DFT results

PET-MAD-S 1.6 (machine-learned potential) run on rock-salt VC (Fm-3m) finished: energy of formation = -0.58 eV per atom [measured: formation enthalpy -24.1 kcal/mol (cubic face-centered)]
r2SCAN+U run on V4BaO9 (No. 13) finished: isochoric specific heat at 298 K = 0.533 J/(g K)
r2SCAN meta-GGA run on In2PtCa8 (No. 12) finished: states at the Fermi level per eV per atom of its element (Ca 3d) = 0.59, states at the Fermi level per eV per atom of its element (Pt 5d) = 0.066, states at the Fermi level per eV per atom of its element (In 5s) = 0.022, states at the Fermi level per eV per atom of its element (In 5p) = 0.85
r2SCAN meta-GGA run on ZnSeF (No. 5) finished: mean on site force constant (Zn) = 154 N/m, mean on site force constant (Se) = 139 N/m, mean on site force constant (F) = 109 N/m
HSE06 hybrid DFT run on Mn2La3Sb3O14 (11-20) (No. 166), terminated by half a layer of La2Sb2 over 2 O, from the bulk band edges finished: surface electron affinity = 1.80 eV
GGA-PBEsol run on Bi4Y5Te (No. 87) finished: elastic constant C33 = 155.2 GPa, elastic constant C44 = 21.39 GPa, Poisson's ratio (Hill average) = 0.261, longitudinal speed of sound in a polycrystal = 3.720 km/s, transverse speed of sound in a polycrystal = 2.117 km/s, elastic Debye temperature = 225.7 K
r2SCAN meta-GGA run on ReTiHf (010) (No. 74) finished: surface energy = 2.57 J/m²
r2SCAN meta-GGA run on Ca3Ni2Ge3 (Cmcm) finished: volume = 19.8 Å³ per atom
r2SCAN meta-GGA run on GaIn2Ti9 (No. 123) finished: field gradient Vzz (In) = 0.08 ×10²¹ V/m², field gradient's asymmetry (In) = 0.00, quadrupole coupling size (In) = 1.51 MHz, highest NQR line (In) = 0.251 MHz, field gradient Vzz (Ga) = -0.35 ×10²¹ V/m², field gradient's asymmetry (Ga) = 0.00
r2SCAN meta-GGA run on ordered Sc3GeSe0.5S1.5 (No. 12) finished: interband ε2 (0.5 eV) = 16, interband ε2 (0.75 eV) = 11, interband ε2 (1 eV) = 8.7, interband ε2 (1.25 eV) = 9.8, interband ε2 (1.5 eV) = 10, interband ε2 (2 eV) = 12
r2SCAN meta-GGA run on ordered PbHgS1.5Te0.5 (No. 47) finished: energy of formation = -0.30 eV per atom
PET-OMat-S (machine-learned potential) run on CaPd2P2 (P4/mmm) finished: energy of formation = -0.84 eV per atom
PBE0 run on h-boron nitride, C_N–Mg_B pair finished: binding energy (positive if they attract) (C_N(0) + Mg_B(+1) → C_N–Mg_B(+1)) = 0.87 eV, binding energy (positive if they attract) (C_N(0) + Mg_B(0) → C_N–Mg_B(0)) = 1.07 eV
DFT-LDA run on Sc3As2 (No. 62) finished: density of states within about 0.4 eV of the Fermi level = 0.853 states/eV per atom
r2SCAN0 run on Mg4Se3O (P-43m) finished: calculated band gap = 3.00 eV
r2SCAN meta-GGA run on Sr4SnSi3 (Pmm2) finished: calculated band gap = 0.00 eV